- In2Ta3Se6 (P-6m2): r2SCAN+rVV10 exfoliation energy normalised by in-plane area 17.5 meV/Å^2, E_exfoliation 17 meV atom⁻¹, exfoliation energy E_exf referenced to a more stable stacking sequence 26.2 meV/Å^2, monolayer DOS at EF 0.29 per eV per atom, single-layer work function Φ 5.50 eV
- BiO (R-3m): r2SCAN+rVV10 exfoliation energy normalised by in-plane area 33.0 meV/Å^2, non-dispersion part of the exfoliation energy 5.9 meV/Å^2
- Li6AlTa24Se49 (Cm): r2SCAN+D4 exfoliation energy normalised by in-plane area 5.2 meV/Å^2, non-dispersion part of the exfoliation energy 1.4 meV/Å^2
- C18H10FeN6Ni (Pnnm): r2SCAN+rVV10 exfoliation energy normalised by in-plane area 27.9 meV/Å^2, E_exfoliation 36 meV atom⁻¹, ionization potential (IP) of the isolated layer 3.79 eV, electron affinity EEA of the free-standing monolayer 1.97 eV
- CH5B9Br5Cs (P4/nmm): r2SCAN+rVV10 exfoliation energy normalised by in-plane area 13.0 meV/Å^2, E_exfoliation 22 meV atom⁻¹, ionization potential (IP) of the isolated layer 6.34 eV, electron affinity EEA of the free-standing monolayer 2.39 eV
- Zr(SeO3)2 (P-3m1): r2SCAN+rVV10 exfoliation energy normalised by in-plane area 17.5 meV/Å^2, E_exfoliation 52 meV atom⁻¹, ionization potential (IP) of the isolated layer 6.43 eV, electron affinity EEA of the free-standing monolayer 1.74 eV
- Pd2Se3 (Cmcm): r2SCAN+rVV10 exfoliation energy normalised by in-plane area 19.5 meV/Å^2, E_exfoliation 69 meV atom⁻¹, ionization potential (IP) of the isolated layer 4.90 eV, electron affinity EEA of the free-standing monolayer 4.40 eV
- NiSe2 (P-3m1): r2SCAN+rVV10 exfoliation energy normalised by in-plane area 29.9 meV/Å^2, E_exfoliation 108 meV atom⁻¹, ionization potential (IP) of the isolated layer 5.16 eV, electron affinity EEA of the free-standing monolayer 4.97 eV
- CuAsO4 (C2/m): r2SCAN+rVV10 exfoliation energy normalised by in-plane area 14.2 meV/Å^2, E_exfoliation 36 meV atom⁻¹, exfoliation energy E_exf referenced to a more stable stacking sequence 21.9 meV/Å^2, ionization potential (IP) of the isolated layer 8.42 eV
- BeSO4 (R-3): r2SCAN+rVV10 exfoliation energy normalised by in-plane area 12.9 meV/Å^2, non-dispersion part of the exfoliation energy 1.9 meV/Å^2
- HfGe2F8 (C2/m): r2SCAN+rVV10 exfoliation energy normalised by in-plane area 14.4 meV/Å^2, E_exfoliation 44 meV atom⁻¹, ionization potential (IP) of the isolated layer 7.32 eV
- FeNbSe3 (P21/m): r2SCAN+rVV10 exfoliation energy normalised by in-plane area 20.84 meV/Å^2
- Bi3IrS6 (P21/m): r2SCAN+rVV10 exfoliation energy normalised by in-plane area 40.0 meV/Å^2, E_exfoliation 112 meV atom⁻¹, exfoliation energy E_exf with the layer frozen at its bulk geometry 51.3 meV/Å^2
- RbPaOBr4 (C2/m): r2SCAN+rVV10 exfoliation energy normalised by in-plane area 12.3 meV/Å^2, E_exfoliation 60 meV atom⁻¹, ionization potential (IP) of the isolated layer 7.76 eV, electron affinity EEA of the free-standing monolayer 5.14 eV
- RhGe2Te2Se2 (C2/m): r2SCAN+rVV10 exfoliation energy normalised by in-plane area 30.0 meV/Å^2, E_exfoliation 93 meV atom⁻¹, monolayer DOS at EF 0.55 per eV per atom, single-layer work function Φ 5.65 eV, monolayer thickness t (top to bottom atomic plane) 6.43 Å
- NiV2S5 (Cmcm): r2SCAN+rVV10 exfoliation energy normalised by in-plane area 21.2 meV/Å^2, E_exfoliation 62 meV atom⁻¹, monolayer DOS at EF 0.16 per eV per atom, VB–CB overlap (monolayer) 0.05 eV, single-layer work function Φ 5.82 eV
- MgSiS3 (P21/m): r2SCAN+rVV10 exfoliation energy normalised by in-plane area 12.8 meV/Å^2, E_exfoliation 27 meV atom⁻¹, exfoliation energy E_exf referenced to a more stable stacking sequence 15.3 meV/Å^2, ionization potential (IP) of the isolated layer 6.61 eV